crystal & space group & method & result \\
\hline
Hf3TiSe8 & P-3m1 & DFT (LDA) & cell volume V 265.3 Å³; number of formula units Z 1 \\
cadmium yttrium niobium oxide (Cd2YNbO6) & Cc & DFT-r2SCAN & cell volume V (Z = 4) 591.0 Å³ \\